Computed values

Formula & Space group & Method & Remark & Result \\
\hline
InGa$_3$O$_6$ & Cm & r2SCAN & signs depend on the cell's orientation & piezoelectric stress coefficient (e31) 0.34 C/m²; piezoelectric stress coefficient (e32) 1.00 C/m²; piezoelectric stress coefficient (e33) 0.68 C/m²; piezoelectric stress coefficient (e35) -0.36 C/m² \\
SnP2S6 & R3 & r2SCAN+rVV10 and r2SCAN & signs depend on the cell's orientation & piezoelectric stress coefficient (e11) 0.01 C/m²; piezoelectric stress coefficient (e14) -0.07 C/m²; piezoelectric stress coefficient (e15) 0.01 C/m²; piezoelectric stress coefficient (e22) -0.09 C/m²; piezoelectric stress coefficient (e31) -0.01 C/m²; piezoelectric stress coefficient (e33) 0.02 C/m² \\
BaY6Si3B6O24F2 & P3m1 & r2SCAN & signs depend on the cell's orientation & piezoelectric stress coefficient (e15) -0.32 C/m²; piezoelectric stress coefficient (e22) 0.05 C/m²; piezoelectric stress coefficient (e31) 0.02 C/m²; piezoelectric stress coefficient (e33) -0.60 C/m² \\
ZnTiSb$_2$O$_6$ & P1 & r2SCAN & signs depend on the cell's orientation & piezoelectric stress coefficient (e21) 0.19 C/m²; piezoelectric stress coefficient (e22) -0.64 C/m²; piezoelectric stress coefficient (e23) -0.51 C/m²; piezoelectric stress coefficient (e24) 0.35 C/m²; piezoelectric stress coefficient (e25) -0.06 C/m²; piezoelectric stress coefficient (e26) 0.60 C/m² \\
Mg$_2$HgTe$_3$ & Cc & r2SCAN+rVV10 and r2SCAN & signs depend on the cell's orientation & piezoelectric stress coefficient (e31) 0.08 C/m²; piezoelectric stress coefficient (e32) 0.07 C/m²; piezoelectric stress coefficient (e33) -0.13 C/m²; piezoelectric stress coefficient (e35) 0.01 C/m² \\
Zn$_2$MnWN$_4$ & I$\bar{4}$2m & r2SCAN and HSE06 & signs depend on the cell's orientation & piezoelectric stress coefficient (e14) -0.22 C/m²; piezoelectric stress coefficient (e36) -0.50 C/m² \\
LuY$_{15}$O$_{24}$ & C2 & r2SCAN & signs depend on the cell's orientation & piezoelectric stress coefficient (e14) -0.01 C/m²; piezoelectric stress coefficient (e16) -0.01 C/m²; piezoelectric stress coefficient (e21) -0.02 C/m²; piezoelectric stress coefficient (e22) -0.01 C/m²; piezoelectric stress coefficient (e23) -0.02 C/m²; piezoelectric stress coefficient (e25) 0.00 C/m² \\
BaAu$_2$GeS$_4$ & I222 & r2SCAN+rVV10 and r2SCAN & signs depend on the cell's orientation & piezoelectric stress coefficient (e14) 0.08 C/m²; piezoelectric stress coefficient (e25) -0.19 C/m²; piezoelectric stress coefficient (e36) -0.09 C/m² \\
HfTiS$_6$ & Pm & r2SCAN+rVV10 and r2SCAN & signs depend on the cell's orientation & piezoelectric stress coefficient (e31) -0.03 C/m²; piezoelectric stress coefficient (e32) 0.01 C/m²; piezoelectric stress coefficient (e33) 0.11 C/m²; piezoelectric stress coefficient (e35) 0.00 C/m² \\
Ba$_2$Lu$_2$O$_5$ & Ima2 & r2SCAN & signs depend on the cell's orientation & piezoelectric stress coefficient (e15) -0.22 C/m²; piezoelectric stress coefficient (e24) -0.07 C/m²; piezoelectric stress coefficient (e31) -0.83 C/m²; piezoelectric stress coefficient (e32) -0.25 C/m²; piezoelectric stress coefficient (e33) 0.13 C/m² \\
TaMo$_2$O$_8$ & Cm & r2SCAN+U and HSE06 & signs depend on the cell's orientation & piezoelectric stress coefficient (e31) 0.06 C/m²; piezoelectric stress coefficient (e32) -0.44 C/m²; piezoelectric stress coefficient (e33) -0.22 C/m²; piezoelectric stress coefficient (e35) -0.06 C/m² \\
MgHg2Te3 & Cc & r2SCAN+rVV10 and r2SCAN & signs depend on the cell's orientation & piezoelectric stress coefficient (e11) 0.08 C/m²; piezoelectric stress coefficient (e12) -0.07 C/m²; piezoelectric stress coefficient (e13) 0.00 C/m²; piezoelectric stress coefficient (e15) 0.06 C/m²; piezoelectric stress coefficient (e24) 0.09 C/m²; piezoelectric stress coefficient (e26) -0.07 C/m² \\
Y2Ag2Se3S & Cm & r2SCAN & signs depend on the cell's orientation & piezoelectric stress coefficient (e11) 0.14 C/m²; piezoelectric stress coefficient (e12) -0.03 C/m²; piezoelectric stress coefficient (e13) -0.02 C/m²; piezoelectric stress coefficient (e15) -0.10 C/m²; piezoelectric stress coefficient (e24) 0.01 C/m²; piezoelectric stress coefficient (e26) -0.06 C/m² \\
In$_2$S$_3$ & Imm2 & r2SCAN+rVV10 and r2SCAN & signs depend on the cell's orientation & piezoelectric stress coefficient (e15) -0.07 C/m²; piezoelectric stress coefficient (e24) 0.37 C/m²; piezoelectric stress coefficient (e31) -0.16 C/m²; piezoelectric stress coefficient (e32) 0.17 C/m²; piezoelectric stress coefficient (e33) -0.05 C/m² \\
Ag$_6$SeSF$_2$ & P1 & r2SCAN & signs depend on the cell's orientation & piezoelectric stress coefficient (e11) 0.06 C/m²; piezoelectric stress coefficient (e12) -0.05 C/m²; piezoelectric stress coefficient (e13) 0.10 C/m²; piezoelectric stress coefficient (e14) 0.08 C/m²; piezoelectric stress coefficient (e15) 0.04 C/m²; piezoelectric stress coefficient (e16) -0.25 C/m² \\
NaMg$_4$(AsO$_4$)$_3$ & I$\bar{4}$2d & r2SCAN & signs depend on the cell's orientation & piezoelectric stress coefficient (e14) -0.17 C/m²; piezoelectric stress coefficient (e36) -0.13 C/m² \\